DFT results

## Mn3As2 (P42/mcm)
DFT (r2SCAN) results
cell volume V: 204.1 Å³
number of atoms in the cell: 10

## HfO2 (P42/nmc)
DFT (r2SCAN) results
cell volume V (Z = 2): 65.60 Å³

## Cd3STe2 (No. 44)
r²SCAN+rVV10 results
cell volume V (12 atoms): 373.1 Å³
volume per atom: 31.09 Å³

## manganochromite (MnCr2O4)
r²SCAN+U+rVV10 results
cell volume V: 598.6 Å³
number of atoms in the cell: 56